First-principles data

At the r²SCAN+rVV10 level, the BeO(10$\bar{1}$0)/TiAl(001) interface (remark: an idealized interface; this method failed its lab check) shows an inverse interface capacitance (electronic and ionic response) of -1.3 m²/F and an additional equivalent oxide thickness (EOT) including ionic relaxation of -0.4 Å. At the r²SCAN+rVV10 level, the CaZrO$_3$(100)/Rh(100) interface (remark: an idealized interface; this method failed its lab check) shows an inverse interface capacitance (electronic and ionic response) of -0.2 m²/F and an additional equivalent oxide thickness (EOT) including ionic relaxation of -0.1 Å.